At the r²SCAN+U level, Sr2WMoO6 (space group No. 14) shows a rate of change of the band gap with pressure of -8.8 meV/GPa, a calculated change in band gap per unit volumetric strain of 1.50 eV, a calculated logarithmic volume derivative of the minimum direct bandgap of 1.39 eV, a d ln M/d ln V of 0.41 and an inverse volume compressibility of 171 GPa. According to HSE06 hybrid DFT, FeCuSbAsS6 (space group No. 146) has a calculated energy band gap of 0.00 eV. According to HSE06 hybrid DFT, CaGaB3O7 (space group No. 67) has a calculated energy band gap of 6.75 eV. According to AM05, a Co-on-vanadium substitution (Co_V) in L12 VRh3 (1 out of 8) (remark: doubtful: it includes the strain energy of another functional's geometry) has a substitutional energy of 1.95 eV.